Computed values

Ti2Nb4C3 (P-3m1); r2SCAN meta-GGA; density of states within about 0.2 eV of the Fermi level: 0.818 states/eV per atom
Ba₃As₂O (Pbam); r2SCAN+rVV10; electron mass (along b): 0.55 m_e; electron mass (along c): 0.93 m_e; electron mass (along a): 2.5 m_e
AgBi2TaO6 (P21/c); r2SCAN meta-GGA; distance to the next valence band: 0.00 eV
Zr₆CCl₁₄ (Cmce); r2SCAN shifted to the HSE06 gap; refractive index at 589 nm (along a): 3.44; refractive index at 589 nm (along b): 3.08; refractive index at 589 nm (along c): 3.00
Ba₂Sr₂As₂O (I4/mmm); r2SCAN+rVV10; electrons per atom (filled shells, O 2p): 5.4; band centre from the valence band top (filled shells, O 2p): -3.02 eV
VW (Cmmm); r2SCAN meta-GGA; nearest neighbours (V–W): 2.63 Å
SrAlSb (Pnma); r2SCAN+rVV10; elastic constant (C44): 18.8 GPa; elastic constant (C55): 24.6 GPa; elastic constant (C66): 36.6 GPa
magnesium ditelluride (Pnnm); r2SCAN+rVV10 shifted to the HSE06 gap; refractive index at long wavelengths: 2.91; electronic permittivity: 8.47; refractive index at 589 nm: 3.49; birefringence at long wavelengths: 0.606; birefringence at 589 nm: 1.304; onset of direct absorption at 1 per μm: 1.82 eV